DFT results

When Ni3FeSe4 in P-43m is calculated with r²SCAN, the elastic stiffness constant C11 is 77.3 GPa, the elastic stiffness constant C12 is 28.0 GPa and the elastic stiffness constant C44 is 16.8 GPa.

We ran r²SCAN on GdNiC2 in Amm2, no. 38 and found that its elastic stiffness constant C44 is 135 GPa, its elastic stiffness constant C55 is 92.8 GPa and its elastic stiffness constant C66 is 83.0 GPa.

When V3Ru in Immm, no. 71 is calculated with r²SCAN, the elastic stiffness constant C44 is 136 GPa, the elastic stiffness constant C55 is 74.1 GPa and the elastic stiffness constant C66 is 84.0 GPa.

When PdSiF6 in R-3 is calculated with r²SCAN, the elastic stiffness constant C11 is 75.6 GPa, the elastic stiffness constant C12 is 0.8 GPa, the elastic stiffness constant C13 is 33.7 GPa, the elastic stiffness constant C33 is 93.4 GPa, the elastic stiffness constant C44 is 54.5 GPa and the elastic stiffness constant C14 is -25.4 GPa.